Cd4 S1 Se3 (No. 215); PET-OMat-S+D3(BJ) (machine-learned potential); volume of the conventional unit cell: 222.3 Å³; number of formula units Z: 1
Ag2 Hg1 Se1 Si1 Te3 (No. 8); r2SCAN+rVV10; volume of the conventional unit cell (Z = 2): 468.6 Å³
Al2 Ir1 Rh1 (No. 225); PBEsol; volume of the conventional unit cell: 212.0 Å³; number of atoms in the cell: 16
Ag3 Cu2 (No. 12); HSE06; volume of the conventional unit cell (10 atoms): 155.3 Å³
Al1 Mn1 Ni2 (No. 225); MACE-MPA-0 (machine-learned potential); volume of the conventional unit cell (Z = 4): 194.8 Å³
CsF3 (cesium trifluoride) (No. 123); r2SCAN+rVV10; volume of the conventional unit cell (Z = 1): 96.00 Å³
Mg3 O2 Se1 (No. 36); PBEsol; volume of the conventional unit cell (24 atoms): 364.7 Å³
Ca3 Ge3 Ir2 (No. 63); r2SCAN; volume of the conventional unit cell (Z = 4): 661.1 Å³